Computed values

[r²SCAN+rVV10] C7H10N2O5 [P21]: C11 = 27.5 GPa, C12 = 10.6 GPa, C13 = 11.2 GPa, C22 = 42.0 GPa, C23 = 12.9 GPa, C33 = 110 GPa
[r2SCAN meta-GGA] Mg4P2O [I4/mmm]: electron band mass = 0.33 m_e
[r2SCAN meta-GGA] intermetallic CoNiPd4 [C2/m]: average volume per atom = 13.9 Å3/atom
[r²SCAN + SOC] HfCrAs2 (hafnium chromium arsenide) [P-3m1]: magnetocrystalline anisotropy energy per unit volume = 1.85 MJ/m³, MCA energy = 0.86 meV per magnetic atom
[r²SCAN and r²SCAN+rVV10] BaAu2SiS4 [I222]: low-frequency dielectric constant = 11.4
[r2SCAN meta-GGA] intermetallic Sr2PtAu3In4 [P-4m2]: Sr 4d contribution to N(E_F) in states per eV per Sr atom = 0.50, Pt 5d contribution to N(E_F) in states per eV per Pt atom = 0.27, Au 5d contribution to N(E_F) in states per eV per Au atom = 0.086, In 5s contribution to N(E_F) in states per eV per In atom = 0.062, In 5p contribution to N(E_F) in states per eV per In atom = 0.58
[r2SCAN meta-GGA] Sc3C4 (scandium carbide) [P4/mnc], at 600 K: phonon frequency at which cumulative κ_lat reaches 50% of the total = 93 cm-1, phonon frequency at which cumulative κ_lat reaches 90% of the total = 177 cm-1
[r²SCAN+rVV10] AgInSeS [Cc], (11-1) face, top layer Ag, then S, from the bulk band edges: CBM depth below vacuum = 5.19 eV